Calculated properties

Compound  Space group  Theory  Volume of the conventional unit cell [Å³]  Number of formula units Z
monoclinic Sn$_{2}$S$_{3}$Se  Cm  PBE+D3(BJ)  278.6  2
Ga₄TeSeS₂  P3m1  PBE+D3(BJ)  194.4  1